Calculated properties

| Formula | Symmetry | Functional | Remark | Result |
|---|---|---|---|---|
| NaLi2AcP2 | P-3m1 | r2SCANh | - | cell volume V (6 atoms) 121.4 Å³; volume per atom 20.23 Å³ |
| SnGeSSe | Pmn21 | rev-vdW-DF2 | - | cell volume V 192.4 Å³; number of formula units Z 2 |
| CrB-type niobium monoboride | - | optB88-vdW | - | cell volume V 92.21 Å³; number of formula units Z 4 |
| SrAu4Sb | F-43m | optB88-vdW | - | cell volume V 535.6 Å³; number of atoms in the cell 24; volume per atom 22.32 Å³ |
| Ti3Cr2N5 | C2/m | DFT-PBEsol | - | cell volume V (Z = 2) 178.5 Å³ |
| Zr2Pb15S3 | P-6m2 | DFT (r2SCAN) | - | cell volume V 569.0 Å³; number of atoms in the cell 20; volume per atom 28.45 Å³ |
| TaTc2Ge | Fm-3m | DFT (r2SCAN) | - | cell volume V (16 atoms) 238.9 Å³ |
| FeCdIn5 | Ama2 | optPBE-vdW | - | cell volume V (28 atoms) 672.3 Å³ |
| trigonal barium disilicide | P-3m1 | r2SCAN+rVV10 | - | cell volume V (3 atoms) 75.66 Å³ |
| YCuSe2 | C2/m | PET-OMAD-S (machine-learned potential) | - | cell volume V (Z = 4) 356.0 Å³ |
| Ti2AlC | R3m | DFT-PBEsol | - | cell volume V (hexagonal axes, 12 atoms) 163.4 Å³; volume per atom 13.62 Å³ |
| RbLiCl2 | Cmcm | B3PW91 | - | cell volume V 445.5 Å³; number of formula units Z 4 |
| ZrTi2FeNi2 | P21/m | PET-OMAD-S (machine-learned potential) | - | cell volume V (12 atoms) 167.9 Å³; volume per atom 13.99 Å³ |
| cubic perovskite cesium lead triiodide | - | DFT-PBEsol | - | cell volume V (Z = 1) 245.4 Å³ |
| Rb2Cu2Mn2TeS3 | C2 | DFT (r2SCAN) | not the ground state | cell volume V (20 atoms) 477.1 Å³ |
| strontium oxychloride | P63mc | DFT (r2SCAN) | - | cell volume V (22 atoms) 563.9 Å³; volume per atom 25.63 Å³ |
| Na4AgF3Br2 | Immm | PET-MAD-S 1.6+D3(BJ) (machine-learned potential) | - | cell volume V 356.4 Å³; number of formula units Z 2 |
| BaSr2Tl3S3Cl3 | Cm | DFT-PBEsol | - | cell volume V (24 atoms) 741.7 Å³; volume per atom 30.91 Å³ |
| FeGeSe2 | Pmn21 | DFT (r2SCAN) | - | cell volume V 192.4 Å³; number of formula units Z 2; volume per atom 24.05 Å³ |
| AlIn3Ge4O14 | R-3m | TM | - | cell volume V (hexagonal axes) 682.0 Å³; number of formula units Z 3 |
| orthorhombic mercury(II) oxide | - | r2SCAN+D3(BJ) | - | cell volume V (Z = 4) 129.8 Å³ |
| KSbP2S6 | P21 | r2SCAN+rVV10 | - | cell volume V 479.4 Å³; number of atoms in the cell 20 |
| scandium tantalate | I41md | DFT (r2SCAN) | - | cell volume V 284.6 Å³; number of formula units Z 4; volume per atom 11.86 Å³ |
| Cd2Be2S3Se | Amm2 | DFT (r2SCAN) | - | cell volume V 321.4 Å³; number of formula units Z 2 |
| carbon dioxide | P6422 | DFT (LDA) | - | cell volume V (Z = 3) 70.88 Å³ |
| NiCrO3(SeO4) | P21 | r2SCAN+U | - | cell volume V (Z = 2) 295.4 Å³ |
| Ag3Te2 | P-421m | DFT (r2SCAN) | - | cell volume V (10 atoms) 262.6 Å³; volume per atom 26.26 Å³ |
| Ti2CoAl3 | P63/mmc | DFT-PBEsol | - | cell volume V 173.8 Å³; number of atoms in the cell 12; volume per atom 14.49 Å³ |
| Zr3Rh3Al2Ga | Amm2 | DFT-PBEsol | - | cell volume V 300.9 Å³; number of formula units Z 2 |
| HfRhGe | P-62m | DFT (r2SCAN) | - | cell volume V 146.3 Å³; number of formula units Z 3 |
| boron arsenide | Fmm2 | GFN1-xTB (tight binding) | - | cell volume V 140.7 Å³; number of formula units Z 4 |
| ZrTi5Ga2C2 | Amm2 | HISS | - | cell volume V 287.2 Å³; number of atoms in the cell 20 |